r²SCAN run on Ta4BAs in P4/mcc finished: imaginary part of the interband dielectric function at 3 eV = 17, imaginary part of the interband dielectric function at 5 eV = 13
r²SCAN run on rhombohedral Ca4CdS5 in #166 finished: calculated smallest direct band-gap energy Eg,dir = 3.32 eV
PET-OMAD-S (machine-learned potential) run on orthorhombic Si3CSn2 in #44, +1.5% biaxial strain in the (100) plane finished: minimum optical phonon frequency ω_min at the Γ point (imaginary modes negative) = 46.95 cm^-1
r²SCAN+rVV10 run on tetragonal YFe2Si2 in #139 finished: intermediate-to-maximum principal plasma frequency ratio = 0.73, integrated solar absorptance A_sol of an optically flat surface = 48 %, luminous transmittance in daylight (10 nm film) = 32 %, plasmonic FOM (−Re ε/Im ε) at 633 nm = 0.00, 633 nm reflectivity = 47 %, reflectance contrast between polarisations at 633 nm = 7 points